HSE06 gives Ga8SbP7 in F-43m (remark: doubtful: it includes the strain energy of another functional's geometry) an energy relative to the composition-weighted average of GaP and GaSb in their F-43m forms of 43.42 meV per atom.